Li4NiV3(PO4)4 (Pm) was studied in r²SCAN+U, where its E above hull equals 32 meV/atom and its D$_{calc}$ equals 3.58 g cm⁻³. C$_{19}$H$_{14}$N$_{2}$O$_{2}$ (P$\bar{1}$, No. 2) was studied in r²SCAN+rVV10, where its E above hull equals 234 meV/atom, its cohesion energy equals 5.31 eV per atom and its D$_{calc}$ equals 1.37 g cm⁻³. C3H4N4O2 (P21/c) was studied in r²SCAN+rVV10, where its E above hull equals 247 meV/atom, its cohesion energy equals 4.70 eV per atom and its D$_{calc}$ equals 1.74 g cm⁻³. Within r²SCAN, MgY$_{2}$F$_{8}$ (C2/m, No. 12) is found to have an E above hull of 41 meV/atom, a cohesion energy of 5.81 eV per atom and a D$_{calc}$ of 4.14 g cm⁻³. Within r²SCAN, In$_{2}$ZnS$_{4}$ (P$\bar{4}$2m, No. 111) is found to have an E above hull of 13 meV/atom, a cohesion energy of 3.40 eV per atom and a D$_{calc}$ of 4.17 g cm⁻³. Experimentally, In2ZnS4 (layered hexagonal) has a density of 4.38 g/cm³. Gd2SiO5 (P21/c) was studied in r²SCAN, where its E above hull equals 0.0 meV/atom, its cohesion energy equals 6.93 eV per atom and its D$_{calc}$ equals 6.77 g cm⁻³. In experiments on it, the density is 6.71 g/cm³ (Ce-activated scintillator). Within r²SCAN+rVV10, C$_{14}$H$_{14}$N$_{2}$O$_{6}$Sn (C2/c, No. 15) is found to have an E above hull of 212 meV/atom, a cohesion energy of 4.99 eV per atom, a D$_{calc}$ of 1.96 g cm⁻³ and a SOC-corrected formation energy of -0.374 eV per atom. Within r²SCAN+rVV10, NbSrKSe$_{4}$ (P2$_{1}$/m, No. 11) is found to have an E above hull of 21 meV/atom, a cohesion energy of 4.38 eV per atom and a D$_{calc}$ of 4.10 g cm⁻³. Th2S3-type Ti$_{2}$O$_{3}$ (Pnma, No. 62) was studied in r²SCAN+U, where its E above hull equals 63 meV/atom and its D$_{calc}$ equals 5.17 g cm⁻³. Measurements on Ti2O3 (R-3c) find a density of 4.574 g/cm³ (X-ray). Within r²SCAN+U, perovskite FeYbO$_{3}$ is found to have an E above hull of 16 meV/atom, a D$_{calc}$ of 8.33 g cm⁻³ and a SOC-corrected formation energy of -2.657 eV per atom. Measurements on it find a density of 8.35 g/cm³ (orthorhombic). Within r²SCAN+rVV10, In$_{2}$GeTe$_{6}$ (C2/c, No. 15) is found to have an E above hull of 119 meV/atom, a cohesion energy of 2.86 eV per atom, a D$_{calc}$ of 5.23 g cm⁻³ and a SOC-corrected formation energy of -0.147 eV per atom. Within r²SCAN+U, CaCoCmO4 (I4mm) (remark: One compound that might be among its lowest competing phases, Co3Cm4O10 (structure by analogy, space group P2_1/c, with 68 atoms in its primitive cell), went uncalculated, so the energy above the hull may be too low) is found to have an E above hull of 33 meV/atom.